Calculated properties

At the r2SCAN+rVV10 level, HK₃ [P-3m1, #164] shows a volume of the unit cell of 362.4 Å³ and a number of formula units Z of 2.

At the r2SCAN+rVV10 level, Al₇As₉Ga₂ [P6₃cm, #185] shows a volume of the conventional unit cell (36 atoms) of 816.1 Å³.

According to DFT (r2SCAN), AlGa₃N₂P₂ [Amm2, #38] has a unit cell volume of 244.7 Å³ and a number of formula units Z of 2.

According to r2SCAN+rVV10, BaNOSc [P4/nmm, #129] has a cell volume (8 atoms) of 132.6 Å³.

According to r2SCAN+rVV10, S₃TeW₂ [Imm2, #44] has a unit cell volume of 486.5 Å³, a number of formula units Z of 4 and a volume per atom of 20.27 Å³.

At the r2SCAN+D3(BJ)-ATM level, BiBrZn [Cmcm, #63] shows a unit cell volume (12 atoms) of 376.1 Å³ and a volume per atom of 31.34 Å³.

According to DFT-PBEsol, dilithium disulfide [P6₃/mmc, #194] has a unit cell volume of 126.5 Å³ and a number of atoms in the cell of 8.

At the DFT (r2SCAN) level, Ag₂GaLa₃ [P-3m1, #164] shows a unit cell volume (12 atoms) of 330.8 Å³.

According to DFT (r2SCAN), zinc hexafluorostannate [R-3, #148] has a cell volume V (hexagonal axes, 24 atoms) of 318.7 Å³ and a volume per atom of 13.28 Å³.

According to DFT (r2SCAN), Li₂Ni₁₂P₇ [P-6, #174] has a cell volume of 243.0 Å³ and a number of formula units Z of 1.

At the DFT-PBE level, CaPd2O4 [I41/a] shows a unit cell volume (Z = 4) of 350.6 Å³.

According to DFT (r2SCAN), rock salt neptunium monoselenide has a cell volume of 202.5 Å³ and a number of formula units Z of 4.

According to DFT-PBEsol, CuIn₂ [R-3m, #166] has a cell volume V (hexagonal axes) of 185.1 Å³ and a number of atoms in the cell of 9.

According to PBEsol+D3, ClFK₂ [R-3m, #166] has a volume of the conventional unit cell (hexagonal axes, 12 atoms) of 282.7 Å³.

According to DFT (r2SCAN), BaZr4Si2 [Cmcm] has a cell volume V of 3560 Å³, a number of formula units Z of 20 and a volume per atom of 25.43 Å³.

At the r2SCAN+rVV10 level, AsLi₅Te [P6₃/mmc, #194] shows a unit cell volume (Z = 2) of 261.9 Å³.

At the hybrid DFT (HSE06) level, F₄SrZn [C2/c, #15] shows a cell volume V (Z = 4) of 340.3 Å³.

At the DFT (r2SCAN) level, FSe₂Ta [Imma, #74] shows a cell volume V of 411.2 Å³ and a number of formula units Z of 4.

At the DFT (r2SCAN) level, RuRhZnSn [F-43m] shows a conventional cell volume of 237.8 Å³ and a number of atoms in the cell of 16.

At the hybrid DFT (HSE06) level, Pb₃Y [Pm-3m, #221] shows a unit cell volume of 114.7 Å³ and a number of atoms in the cell of 4.

At the DFT-PBEsol level, In₅Rh₂ [C2/m, #12] shows a unit cell volume (Z = 2) of 279.1 Å³.

According to r2SCAN+rVV10, Sc2OsAu [Fm-3m] has a conventional cell volume (16 atoms) of 279.8 Å³ and a volume per atom of 17.49 Å³.

At the DFT (r2SCAN) level, Cd₅SSe₄ [I4/mmm, #139] shows a volume of the conventional unit cell of 449.1 Å³ and a number of formula units Z of 2.

According to DFT-PBE, C₂CoNi [Amm2, #38] has a unit cell volume of 64.60 Å³ and a number of atoms in the cell of 8.

According to r2SCAN+D3(BJ), Ag₂CaO₄ [I4₁/a, #88] has a unit cell volume (Z = 4) of 349.5 Å³.

According to DFT (r2SCAN), S₃ScZr [P-6c2, #188] has a volume of the conventional unit cell (Z = 2) of 219.4 Å³.

At the DFT-PBE level, CaSi₈Sr₃ [R32, #155] shows a cell volume V (hexagonal axes, 36 atoms) of 830.6 Å³.

At the DFT (r2SCAN) level, Pd6O3BrCl5 [I-4m2] shows a unit cell volume (60 atoms) of 1211 Å³ and a volume per atom of 20.18 Å³.

According to DFT-PBE, CdZnO2 [R-3m] has a cell volume (hexagonal axes) of 140.9 Å³ and a number of formula units Z of 3.

According to HSEsol, BiSbTe [P3m1, #156] has a conventional cell volume (9 atoms) of 292.0 Å³.

According to MACE-MPA-0 (machine-learned potential), AgPdTi₂ [Fm-3m, #225] has a volume of the conventional unit cell (16 atoms) of 271.3 Å³.

At the PET-MAD-S 1.6 (machine-learned potential) level, Pb₂S₃Sn [Immm, #71] shows a unit cell volume of 313.3 Å³ and a number of atoms in the cell of 12.